First-principles data

formula; symmetry; functional; birefringence; refractive index
Li6Mg3CrGe2O12; P1; HSE06, on the structure from r2SCAN+U, of the electrons alone, at long wavelengths; 0.018; 1.688